First-principles data

At the r²SCAN with HSE06 band edges level, Ca on Mg's site in Ca2Mg2GeSi in P4mm (in the growth that favours it most) shows a formation energy ΔE$_f$ with the Fermi level at the center of the bandgap of 0.66 eV.
At the r²SCAN with HSE06 band edges level, interstitial N in ThNF in R-3m shows a (+1/0) charge transition level above the VBM of 0.92 eV, a donor ionization energy (+1/0) of 2.36 eV, an acceptor ionization energy (0/−1) of 1.01 eV and a (0/−1) charge transition level below the CBM of 2.28 eV.
At the r2SCAN meta-GGA level, tetragonal Ba$_2$AgIn in P4/mmm shows an EFG tensor eigenvalue V$_{zz}$ for In of -12.7 ×10²¹ V/m², an EFG asymmetry (In) of 0.00, an absolute value of the nuclear quadrupole coupling constant of indium of 236 MHz and a highest In NQR frequency of 39.4 MHz.
At the r2SCAN meta-GGA level, orthorhombic Fe$_5$Co$_6$Ge(011) in Immm shows an electron work function of 4.34 eV.
According to r2SCAN meta-GGA, orthorhombic Sc$_2$Pt$_3$Si$_2$ in Pbam has a magnetic moment per atom of 0.00 μ_B/atom.
According to r2SCAN meta-GGA, tetragonal Zr$_2$Zn$_2$In in P4/mbm has a n(In 5p) per atom summed over filled states of 2.7 and a DOS-weighted average of E − E$_F$ over occupied In 5p states of -2.93 eV.
According to r²SCAN+rVV10, KMgH$_3$ (110) [Pm$\bar{3}$m]/GaAs (110) [F$\bar{4}$3m] has a work of separation per unit area of 1.08 J/m², a minimum distance across the interface d$_{min}$ of 1.69 Å and a potential step due to the interface dipole of -1.36 eV.
According to r2SCAN meta-GGA, monoclinic Bi$_2$Ge$_2$O$_7$ in C2/m (remark: has imaginary modes) has a maximum imaginary frequency in the phonon spectrum (given as negative) of -60 cm⁻¹, a maximum phonon frequency of 945 cm⁻¹ and a highest LO phonon frequency at Γ of 945 cm⁻¹.